{"formula": "Sc3Ru2IrAl3", "sg": "P-62m, no. 189", "xc": "r²SCAN", "single-crystal elastic constant C11 [GPa]": 175, "single-crystal elastic constant C12 [GPa]": 110, "single-crystal elastic constant C13 [GPa]": 128, "single-crystal elastic constant C33 [GPa]": 153, "single-crystal elastic constant C44 [GPa]": 48.4}
{"formula": "SrGeBi", "sg": "Cmcm, no. 63", "xc": "r²SCAN+rVV10", "⟨V_Bader⟩(Sr) [Å3]": 20.7, "⟨V_Bader⟩(Ge) [Å3]": 30.5, "⟨V_Bader⟩(Bi) [Å3]": 37.9}
{"formula": "Sn5C", "sg": "P-6m2", "xc": "r²SCAN", "DOS within ~0.4 eV of E_F [states/eV per atom]": 0.308}
{"formula": "Pb2(PO4)I", "sg": "P2_1/c, no. 14", "xc": "r²SCAN", "ω_LO,max [cm-1]": 1088}